Mg2Nb2CrO8 (C2/c) by PBE+U → net magnetic moment per f.u. 0.00 μB
La2(Te2O4)(SO4)2 (P2_1/c) by r2SCAN+rVV10 → net magnetic moment 0.00 μB per formula unit
Ti3MoIr (I4mm) by r2SCAN → net moment per formula unit 0.00 μB
ZrSnTe4 (P2/m) by r2SCAN → net moment 0.00 μB/formula unit